1. Ag3Ga2Al4 (P-3m1, trigonal): DFT (r2SCAN) formation energy from the elements 0.00 eV/atom